DFT results

1. HfNbMn3Fe in P63mc, (10-11) surface: r²SCAN specific surface energy 2.35 J/m2